{"compound": "triclinic Cs3 Li1 O16 Ti7", "space_group": "P1", "method": "DFT-r2SCAN", "unit cell volume [Å³]": 387.2, "number of atoms in the cell": 27, "volume per atom [Å³]": 14.34}
{"compound": "monoclinic As2 Mn2 O7", "space_group": "C2/m", "method": "r2SCAN+U", "unit cell volume [Å³]": 279.8, "number of atoms in the cell": 22}
{"compound": "trigonal In2 O6 U1", "space_group": "P321", "method": "DFT-r2SCAN", "unit cell volume [Å³]": 362.9, "number of formula units Z": 3}
{"compound": "cubic Eu1 H3 Pd1", "space_group": "Pm-3m", "method": "DFT-r2SCAN", "unit cell volume (Z = 1) [Å³]": 54.40}
{"compound": "AgAl2O3Cl", "space_group": "Cm", "method": "DFT-PBEsol", "unit cell volume [Å³]": 202.0, "number of atoms in the cell": 14, "volume per atom [Å³]": 14.43}
{"compound": "triclinic Al1 As2 In5 P4", "space_group": "P1", "method": "DFT-r2SCAN", "unit cell volume (Z = 1) [Å³]": 307.4}
{"compound": "tetragonal Ta1 Zn1", "space_group": "P4/nmm", "method": "PET-OMat-S (machine-learned potential)", "unit cell volume (Z = 2) [Å³]": 68.27, "volume per atom [Å³]": 17.07}
{"compound": "layered LiCrO2", "method": "PBEsol+U", "remark": "not the ground state", "unit cell volume (hexagonal axes) [Å³]": 106.5, "number of formula units Z": 3}
{"compound": "rhombohedral Hf4 Mo1 N5", "space_group": "R-3m", "method": "DFT-PBE", "unit cell volume (hexagonal axes) [Å³]": 341.2, "number of formula units Z": 3, "volume per atom [Å³]": 11.37}
{"compound": "rhombohedral C1 N1 Na1 O1", "space_group": "R-3", "method": "SevenNet-0 (machine-learned potential)", "unit cell volume (hexagonal axes, Z = 18) [Å³]": 1395}
{"compound": "orthorhombic B4 Fe7 Ni1", "space_group": "Cmm2", "method": "PET-OMat-S (machine-learned potential)", "unit cell volume (24 atoms) [Å³]": 216.2}
{"compound": "AgCuGeSe3", "space_group": "Cc", "method": "DFT-r2SCAN", "unit cell volume (24 atoms) [Å³]": 564.0}
{"compound": "orthorhombic Cr2 Na1 O4", "space_group": "Imma", "method": "r2SCAN+U", "unit cell volume (28 atoms) [Å³]": 307.7}
{"compound": "Sc6SeS4", "space_group": "C2/m", "method": "DFT-PBEsol", "unit cell volume [Å³]": 407.2, "number of formula units Z": 2}
{"compound": "AlCo2Cu5", "space_group": "C2/m", "method": "PET-OMat-S (machine-learned potential)", "unit cell volume [Å³]": 187.9, "number of atoms in the cell": 16}
{"compound": "monoclinic Au1 Ga1 Zn3", "space_group": "P21", "method": "DFT-r2SCAN", "unit cell volume (10 atoms) [Å³]": 160.4}
{"compound": "tetragonal Pb2 Rh1", "space_group": "I4/mcm", "method": "DFT-HSE06", "unit cell volume (12 atoms) [Å³]": 261.5}
{"compound": "orthorhombic Be1 C4 Mg1", "space_group": "Cmmm", "method": "rVV10", "unit cell volume [Å³]": 138.6, "number of atoms in the cell": 12}
{"compound": "SnS2", "space_group": "I-42d", "method": "r2SCAN+rVV10", "remark": "doubtful: it relaxed to a cell whose proportions differ from the given one's by over 8%", "unit cell volume (12 atoms) [Å³]": 324.3}
{"compound": "trigonal Bi2 Hg1", "space_group": "P-3m1", "method": "DFT-r2SCAN", "unit cell volume (3 atoms) [Å³]": 101.8}
{"compound": "NaMgN", "space_group": "P4/nmm", "method": "optB86b-vdW", "unit cell volume [Å³]": 82.62, "number of formula units Z": 2}
{"compound": "rhombohedral Cr2 Se3", "space_group": "R-3c", "method": "DFT-HSE06", "unit cell volume (hexagonal axes) [Å³]": 600.0, "number of atoms in the cell": 30, "volume per atom [Å³]": 20.00}
{"compound": "TbAg2Ga", "space_group": "Fm-3m", "method": "PET-OMat-S (machine-learned potential)", "unit cell volume [Å³]": 320.7, "number of atoms in the cell": 16, "volume per atom [Å³]": 20.04}
{"compound": "SnGeSe2", "space_group": "R-3m", "method": "DFT-PBEsol", "unit cell volume (hexagonal axes) [Å³]": 284.7, "number of formula units Z": 3}
{"compound": "orthorhombic Co4 Ta6 Ti1 V1", "space_group": "Amm2", "method": "PET-OMat-S (machine-learned potential)", "unit cell volume [Å³]": 362.5, "number of atoms in the cell": 24}
{"compound": "triclinic Al1 Eu2 F7", "space_group": "P-1", "method": "DFT-PBE", "unit cell volume [Å³]": 295.8, "number of atoms in the cell": 20}
{"compound": "trigonal Cd1 Hg1 S6 Zn4", "space_group": "P3m1", "method": "DFT-HSE06", "unit cell volume (Z = 1) [Å³]": 261.7}
{"compound": "triclinic Al2 C5 Hf3 N1 Y1", "space_group": "P1", "method": "DFT-PBEsol", "unit cell volume [Å³]": 147.3, "number of formula units Z": 1, "volume per atom [Å³]": 12.28}
{"compound": "tetragonal Cu2 K3 O2 Rb3", "space_group": "P-4m2", "method": "SevenNet-0 (machine-learned potential)", "unit cell volume [Å³]": 334.0, "number of formula units Z": 1, "volume per atom [Å³]": 33.40}
{"compound": "rutile ZnF2", "space_group": "P42/mnm", "method": "DFT-PBE", "remark": "doubtful", "unit cell volume (6 atoms) [Å³]": 73.06}
{"compound": "orthorhombic B1 Be1 F5", "space_group": "Cmc21", "method": "DFT-r2SCAN", "unit cell volume [Å³]": 351.7, "number of formula units Z": 4}
{"compound": "orthorhombic ordered Cd0.25Zn0.5Hg0.25S0.25Te0.75", "space_group": "Amm2", "method": "DFT-PBEsol", "unit cell volume [Å³]": 456.8, "number of atoms in the cell": 16}